First-principles data

[LDA] Au4CuGaAs (space group P4/mmm): calculated bandgap energy = 0.00 eV
[HSE06] Hg2BeTe3 (space group Cmc2_1): calculated bandgap energy = 1.22 eV
[HSE06] Cd3Be2Se4Te (space group R3m), +3% uniaxial strain along [0001], other dimensions held: calculated bandgap energy = 0.67 eV
[LDA] BaIrPdO6 (space group P312): calculated bandgap energy = 0.00 eV